HgRaF4 (C2/c) by r²SCAN => unit cell volume 458.6 Å³, number of formula units Z 4, volume per atom 19.11 Å³
Pb2Fe5O10 (C2/m) by r²SCAN => unit cell volume 409.0 Å³, number of formula units Z 2